[hybrid DFT (HSE06)] NaEuCr2O8 (I-4): calculated smallest direct band-gap energy Eg,dir = 2.58 eV
[hybrid DFT (HSE06)] Ba2OBrF (P3m1): calculated smallest direct band-gap energy Eg,dir = 4.82 eV, calculated energy gap including spin-orbit interaction = 4.56 eV
[hybrid DFT (HSE06)] NaNbF6 (sodium hexafluoroniobate(V)) (R-3): calculated smallest direct band-gap energy Eg,dir = 7.75 eV
[hybrid DFT (HSE06)] C6H18Cl2N2O2 (P-1): calculated smallest direct band-gap energy Eg,dir = 6.90 eV, calculated energy gap including spin-orbit interaction = 6.84 eV
[hybrid DFT (HSE06)] BaSrZrS4 (I4mm): calculated smallest direct band-gap energy Eg,dir = 1.49 eV, calculated energy gap including spin-orbit interaction = 1.22 eV
[hybrid DFT (HSE06)] MgAlCrS4 (Imma): calculated smallest direct band-gap energy Eg,dir = 3.02 eV
[hybrid DFT (HSE06)] Sc2Cl3 (scandium sesquichloride) (C2/m): calculated smallest direct band-gap energy Eg,dir = 1.26 eV, calculated energy gap including spin-orbit interaction = 1.21 eV
[hybrid DFT (HSE06)] Ba2CeUO6 (I4/m): calculated smallest direct band-gap energy Eg,dir = 2.91 eV
[hybrid DFT (HSE06)] ordered CdGeAs0.5P1.5 (P222_1): calculated smallest direct band-gap energy Eg,dir = 1.32 eV
[r2SCAN+U] calcite-type FeBO3 (R-3c): calculated smallest direct band-gap energy Eg,dir = 2.63 eV
[hybrid DFT (HSE06)] C12H10CuN6S2 (C2/c): calculated smallest direct band-gap energy Eg,dir = 2.30 eV
[QSGW] wolframite-type magnesium tungsten oxide (P2/c), using the r²SCAN-relaxed structure: calculated smallest direct band-gap energy Eg,dir = 6.52 eV; vs expt.: band gap 4.06 eV (wolframite, direct, optical absorption)
[DFT (r2SCAN)] Y2SeO6 (P212121): calculated smallest direct band-gap energy Eg,dir = 3.36 eV
[HSE06+D3] HgAu2GeTe2Se2 (C2): calculated smallest direct band-gap energy Eg,dir = 1.76 eV, calculated energy gap including spin-orbit interaction = 1.46 eV, density ρ = 8.56 g/cm3, energy relative to competing phases = 108 meV per atom
[hybrid DFT (HSE06)] K2Te3 (dipotassium tritelluride) (Pnma): calculated smallest direct band-gap energy Eg,dir = 1.52 eV, calculated energy gap including spin-orbit interaction = 1.23 eV
[hybrid DFT (HSE06)] ordered Rb0.5Na0.5VO3 (C2/c): calculated smallest direct band-gap energy Eg,dir = 4.87 eV, calculated energy gap including spin-orbit interaction = 4.86 eV
[hybrid DFT (HSE06)] Mg2ZnS3 (Imm2): calculated smallest direct band-gap energy Eg,dir = 4.08 eV
[hybrid DFT (HSE06)] Y2TiO5 (Pnma): calculated smallest direct band-gap energy Eg,dir = 3.94 eV
[hybrid DFT (HSE06)] LaTiNbO6 (Pna2_1): calculated smallest direct band-gap energy Eg,dir = 4.45 eV, calculated energy gap including spin-orbit interaction = 4.44 eV
[hybrid DFT (HSE06)] BeSO4·4H2O (I-4c2): calculated smallest direct band-gap energy Eg,dir = 7.54 eV
[hybrid DFT (HSE06)] Li2MgZrO4 (I-4m2): calculated smallest direct band-gap energy Eg,dir = 4.93 eV, calculated energy gap including spin-orbit interaction = 4.71 eV
[hybrid DFT (HSE06)] InSiTe (R-3m): calculated smallest direct band-gap energy Eg,dir = 0.91 eV, calculated energy gap including spin-orbit interaction = 0.78 eV, calculated spin-orbit-corrected direct band-gap energy = 0.78 eV
[hybrid DFT (HSE06)] ordered Mg0.25Cd0.75Cl2 (R-3m): calculated smallest direct band-gap energy Eg,dir = 5.11 eV, calculated energy gap including spin-orbit interaction = 5.10 eV
[hybrid DFT (HSE06)] PuO(AsO4) (C2/c): calculated smallest direct band-gap energy Eg,dir = 2.99 eV